DFT results

TiMn4Sn (F-43m), 119Sn Mössbauer spectrum
functional: r²SCAN
δ(Sn) relative to CaSnO3 or SnO2: 1.31 mm/s
QS(Sn): 0.16 mm/s
principal component of the electric field gradient at the tin site: -1.90 ×10²¹ V/m²
asymmetry parameter of the electric field gradient at Sn: 0.00